First-principles data

B11 TiAu(100) surface, outermost layer a half layer of TiAu, subsurface TiAu by r²SCAN -> scalar surface stress ½ Tr f (positive if tensile) 2.1 N/m
WPd4Au [Pmmm] by r²SCAN -> elastic tensor component C11 342 GPa, elastic tensor component C12 176 GPa, elastic tensor component C13 122 GPa, elastic tensor component C22 280 GPa, elastic tensor component C23 161 GPa, elastic tensor component C33 322 GPa
YAgGa [P-62m] by r²SCAN -> computed bandgap energy 0.00 eV
Ag2FeCuAs2O8 [P-4] by r²SCAN -> magnetic moment 0.36 μB/atom
Sc2NbZn6 [P6/mmm] by r²SCAN -> size of the Nb NMR quadrupolar coupling CQ 107 MHz, highest Nb NQR frequency 17.9 MHz, Vzz(Zn) 5.75 ×10²¹ V/m², Zn quadrupolar asymmetry parameter ηQ 0.40, size of the Zn NMR quadrupolar coupling CQ 17.0 MHz, highest Zn NQR frequency 4.94 MHz
V3P [Pm-3n], neutral O_i center, supercell size: 32 atoms, chemical potential limit: V-rich by PBEsol -> formation energy -0.23 eV
B2AsSb [R3m] by PET-OMAD-S (machine-learned potential) -> compression modulus 113 GPa
CoCu2 [C2/m], on the lattice of IrCu2 by r²SCAN (remark: without LO-TO splitting) -> ω_max(Γ) 232 cm-1
RbBa2Mg2F9 [R3m] by r²SCAN -> effective mass of conduction electrons within the a–b plane 0.47 mₑ, electron m* (∥ c) 0.55 mₑ
Pt2CuSi4 [R-3m] by r²SCAN -> Pt 5d PDOS at EF (states/eV/Pt atom) 0.17, Cu 3d PDOS at EF (states/eV/Cu atom) 0.17, Si 3p PDOS at EF (states/eV/Si atom) 0.31
Ba3Hf2O7 [I4/mmm] by r²SCAN -> Frohlich constant for electrons 2.57, polaron binding energy E_pol (electron) 168 meV, effective longitudinal optical phonon frequency 63 meV
trirutile-type LiFe2F6 by r2SCAN + SOC -> magnetocrystalline anisotropy coefficient 0.22 MJ/m³, magnetocrystalline energy 0.068 meV per magnetic atom
CrTaMo4Te6 [Pm] by r2SCAN+rVV10 -> highest magnetic moment on any atom 2.66 Bohr magnetons, Js 0.00 T, magnitude of the spin polarization at the Fermi level 0.00 %, ferromagnetic stabilization energy relative to the lowest competing magnetic order -50 meV per magnetic atom
Na2TiPoO6 [R3] by r²SCAN -> E_hull 25 meV per atom, atomization energy per atom 4.51 eV/atom, crystal density 5.06 g cm⁻³, formation energy per atom including spin-orbit coupling -1.838 eV/atom
Ba3Pd7Au2 [R-3m] by r²SCAN -> resistivity–mean free path product along the worst axis 62.0 ×10⁻¹⁶ Ω m²
monolayer MoTe2 on Co(0001) by r2SCAN+rVV10 -> unrelaxed interfacial cleavage energy 1.21 J m⁻², monolayer–substrate separation 2.50 Å, WF of the contact 5.15 eV, ΔE_vac on adding the sheet -0.883 eV
AgZn2GaSe4 [I-42m], Li on Zn's site by r2SCAN with HSE06 band edges -> trap level Et − Ev (-/0) 0.06 eV, trap depth Ec − Et (-/0) 1.77 eV
Rb5Br4F [I4] by r2SCAN+rVV10 -> E_hull 46 meV per atom, atomization energy per atom 3.22 eV/atom, crystal density 3.49 g cm⁻³
ScHf3B8 [P6/mmm] by r²SCAN -> crystal density 9.32 g cm⁻³, decomposition energy (negative if stable) -5 meV per atom, atomization energy per atom 7.11 eV/atom, N(EF) 0.13 per eV per atom
non-crystalline Te51Ga19Se19Si11 by r2SCAN+rVV10 (remark: a learned potential made the glass) -> harmonic lattice specific heat CV at 100 K 0.185 J/(g K), harmonic lattice specific heat CV at 150 K 0.215 J/(g K), harmonic lattice specific heat CV at 200 K 0.231 J/(g K), harmonic lattice specific heat CV at 250 K 0.239 J/(g K), harmonic lattice specific heat CV at 300 K 0.245 J/(g K), harmonic lattice specific heat CV at 400 K 0.251 J/(g K)
4H-SiC [P63mc], Sc on Si's site next to Sc on Si's site by HSE06 (remark: another spin is within 0.1 eV) -> magnetic moment (q = 0) 0 Bohr magnetons
Ba2Pt4CuGa3 [P-4m2] by r²SCAN -> Vzz(Ba) -1.00 ×10²¹ V/m², Ba quadrupolar asymmetry parameter ηQ 0.86, size of the Ba NMR quadrupolar coupling CQ 5.73 MHz, highest Ba NQR frequency 3.20 MHz, Vzz(Cu) 0.73 ×10²¹ V/m², Cu quadrupolar asymmetry parameter ηQ 0.00
KEuGeS4 [P2_1] by r2SCAN+rVV10 -> size of the Ge NMR quadrupolar coupling CQ 12.7 MHz, highest Ge NQR frequency 2.05 MHz
Ti2TaIr, (110) film, ca. 9 Å thick, outermost iridium exchanged for cobalt by GAM -> work function 4.00 eV
Pd8SnBi2 [C2/m] by r²SCAN -> average Bader volume per Pd atom 16.9 Å³, average Bader volume per Sn atom 15.9 Å³, average Bader volume per Bi atom 20.1 Å³
Sr4CuAuSb2 [P4/mmm] by PBEsol+D3(BJ) (remark: doubtful: the gap is so narrow that the bands may be crossed or inverted) -> computed bandgap energy 0.08 eV
chalcopyrite BeGeN2, O_N center by r2SCAN with HSE06 band edges -> number of unpaired electrons per defect of charge +1 0.00, number of unpaired electrons per defect of charge 0 1, number of unpaired electrons per defect of charge -1 0.00
VRh2Cu [P4/mmm] by r²SCAN -> Vzz(Cu) -2.78 ×10²¹ V/m², Cu quadrupolar asymmetry parameter ηQ 0.00, size of the Cu NMR quadrupolar coupling CQ 14.8 MHz, highest Cu NQR frequency 7.39 MHz
Li3MgLa2Pd4 [C222] by optB88-vdW -> mean density of states in a window of roughly ±0.4 eV centred on EF 0.432 states/eV per atom
Sr5N2Se2 [C2/m] by HSE06 -> computed bandgap energy 1.55 eV
Sr2PdSi2 [C2/m] by r²SCAN -> Vzz(Pd) 14.2 ×10²¹ V/m², Pd quadrupolar asymmetry parameter ηQ 0.05, size of the Pd NMR quadrupolar coupling CQ 226 MHz, highest Pd NQR frequency 67.7 MHz
Rh6Al2B [Fm-3m] by r²SCAN -> unit-cell edge length a 7.805 Å